DFT results

compound & space group & functional & unit cell volume (14 atoms) [Å³] \\
\hline
SnWO5 & I4mm & CHGNet 0.3.0 (machine-learned potential) & 266.7 \\